{"formula": "MgZrPd4Zn2", "sg": "P4/mmm", "xc": "r2SCAN", "bulk modulus K [GPa]": 141}